Calculated properties

Task: estimate the r2SCAN+rVV10 result for Y2LaCa3Te6 (C2/m).
Answer: interband ε2 (0.5 eV) 1.0, interband ε2 (0.75 eV) 4.6, interband ε2 (1 eV) 3.9, interband ε2 (1.25 eV) 1.7, interband ε2 (1.5 eV) 1.6 and interband ε2 (2 eV) 1.7

Task: estimate the DFT-r2SCAN result for CoMg2La3 (Cmmm).
Answer: interband ε2 (0.5 eV) 86, interband ε2 (0.75 eV) 57, interband ε2 (1 eV) 48, interband ε2 (1.25 eV) 37, interband ε2 (1.5 eV) 28 and interband ε2 (2 eV) 18

Q: What does DFT-r2SCAN give for V3C2 (R-3c)?
A: The interband ε2 (0.5 eV) is 50, the interband ε2 (0.75 eV) is 50, the interband ε2 (1 eV) is 44, the interband ε2 (1.25 eV) is 40, the interband ε2 (1.5 eV) is 32 and the interband ε2 (2 eV) is 24.

Q: What does r2SCAN+rVV10 give for In2GaBi2 (Ibam)?
A: The interband ε2 (3 eV) is 9.8 and the interband ε2 (5 eV) is 2.3.

Q: What does r2SCAN+U give for m = 4 monophosphate tungsten bronze W2O8P?
A: The interband ε2 (0.5 eV) is 0.64, the interband ε2 (0.75 eV) is 0.30, the interband ε2 (1 eV) is 0.36, the interband ε2 (1.25 eV) is 2.1, the interband ε2 (1.5 eV) is 3.2 and the interband ε2 (2 eV) is 2.4.

Q: What does DFT-r2SCAN give for Zn5Ag5La2 (Pmmm)?
A: The interband ε2 (0.5 eV) is 88, the interband ε2 (0.75 eV) is 64, the interband ε2 (1 eV) is 41, the interband ε2 (1.25 eV) is 29, the interband ε2 (1.5 eV) is 21 and the interband ε2 (2 eV) is 13.

Task: estimate the DFT-r2SCAN result for Ru5Zr4Mg (P4/mmm).
Answer: interband ε2 (0.5 eV) 33, interband ε2 (0.75 eV) 19, interband ε2 (1 eV) 19, interband ε2 (1.25 eV) 19, interband ε2 (1.5 eV) 25 and interband ε2 (2 eV) 19

Q: What does DFT-r2SCAN give for Ti2MoIr (Fm-3m)?
A: The interband ε2 (3 eV) is 26 and the interband ε2 (5 eV) is 13.